First-principles data

Calculations on hexagonal AlB$_{3}$O$_{6}$ [P6$_{3}$/m, hexagonal] with PBE0 yield a formation energy of -2.63 eV per atom.
Calculations on MgPdO3 [R3c] with r2SCAN yield a formation energy of -1.48 eV per atom.
With r2SCAN, we obtain for orthorhombic RbLuZnSe$_{3}$ [Cmcm, orthorhombic] a formation energy of -1.60 eV per atom.
Calculations on tetragonal Rb$_{5}$NaO$_{2}$Te [P4/mmm, tetragonal] with mBEEF yield a formation energy of -1.15 eV per atom.
Calculations on Sm3NiSi2 [Pnma] with PBEsol yield a formation energy of -0.71 eV per atom.
With HSE06, we obtain for tetragonal Pt$_{4}$BP [P4/mmm, tetragonal] (remark: doubtful: it includes the strain energy of another functional's geometry) a formation energy of -0.34 eV per atom.
With LAK, we obtain for hexagonal TiCoSi [P6$_{3}$mc, hexagonal] a formation energy of -0.51 eV per atom.
Calculations on rhombohedral InAl$_{4}$As$_{4}$Sb [R3m, rhombohedral] with r2SCAN yield a formation energy of -0.48 eV per atom.
With r²SCANh, we obtain for triclinic Ge$_{6}$Si$_{6}$PS$_{26}$ [P1, triclinic] a formation energy of -0.53 eV per atom.
With r²SCAN+SOC, we obtain for orthorhombic BaSnS$_{3}$ [Cmcm, orthorhombic] a formation energy of -1.27 eV per atom.
With r²SCAN+D3, we obtain for orthorhombic YNiC$_{2}$ [Amm2, orthorhombic] a formation energy of -0.45 eV per atom.
With AM05, we obtain for orthorhombic Pb$_{2}$ZnSSe$_{2}$ [Cmc2$_{1}$, orthorhombic] (remark: doubtful: it includes the strain energy of another functional's geometry) a formation energy of -0.53 eV per atom.
Calculations on orthorhombic UCu3K2S5 [Cmcm, no. 63] with r2SCAN yield a formation energy of -1.16 eV per atom.
With r²SCAN+rVV10, we obtain for monoclinic Rb$_{2}$AgCl$_{7}$ [C2/m, monoclinic] a formation energy of -1.20 eV per atom.
Calculations on Pt5CdP [P4/mmm] with vdW-DF3-opt1 yield a formation energy of -0.35 eV per atom.
With PET-OMAD-S (machine-learned potential), we obtain for hexagonal NbRuGe [P$\bar{6}$m2, hexagonal] a formation energy of -0.42 eV per atom.
Calculations on rhombohedral LaYSnSe [R3m, rhombohedral] with r2SCAN yield a formation energy of -1.51 eV per atom.
Calculations on MnCo2In2 [Immm] with r2SCAN yield a formation energy of 0.08 eV per atom.
Calculations on Tl2PbGe2Te4 [C2/m] with r2SCAN yield a formation energy of -0.23 eV per atom.
With r2SCAN, we obtain for monoclinic CaSn$_{2}$Se$_{4}$F$_{2}$ [C2/m, monoclinic] a formation energy of -1.45 eV per atom.
With HSE06, we obtain for Au7Al [I4/mmm] (remark: doubtful: it includes the strain energy of another functional's geometry) a formation energy of -0.12 eV per atom.
With r2SCAN, we obtain for rhombohedral Au$_{2}$GaSb [R3m, rhombohedral] a formation energy of -0.07 eV per atom.
With vdW-DF3-opt1, we obtain for WPt4Cu3 [I4/mmm] (remark: doubtful: it includes the strain energy of another functional's geometry) a formation energy of -0.18 eV per atom.
With r2SCAN, we obtain for hexagonal CrTa$_{3}$S$_{6}$ [P6$_{3}$22, hexagonal] a formation energy of -1.26 eV per atom.
Calculations on Tl2Zr3S6 [C2/m] with r2SCAN yield a formation energy of -1.49 eV per atom.
With r2SCAN, we obtain for Zr2CoCuSn2 [I-42d] a formation energy of -0.53 eV per atom.
Calculations on tetragonal Sb$_{2}$GeTe$_{4}$ [I$\bar{4}$m2, tetragonal] with LDA (remark: doubtful: it includes the strain energy of another functional's geometry) yield a formation energy of 0.04 eV per atom. Experimentally, Sb2GeTe4 (layered tetradymite-like, R-3m) has a formation enthalpy of -79.14 kJ/mol (298 K, silver-saturated, extrapolated from 455-505 K, EMF of galvanic cells).
Calculations on tetragonal Ti$_{3}$Ga [I4/mmm, tetragonal] with r2SCAN yield a formation energy of -0.34 eV per atom.
With r²SCAN+U, we obtain for monoclinic Na$_{2}$Co$_{3}$O$_{6}$ [C2/m, monoclinic] a formation energy of -1.41 eV per atom.
With r2SCAN, we obtain for SrAg6Si2 [P4/mmm] a formation energy of -0.15 eV per atom.
With mBEEF, we obtain for monoclinic ordered AgTe$_{0.5}$S$_{1.5}$ [Cc, monoclinic] (remark: doubtful: it includes the strain energy of another functional's geometry) a formation energy of -0.04 eV per atom.
With r2SCAN, we obtain for Cs4SnO4 [C2/m] a formation energy of -1.44 eV per atom.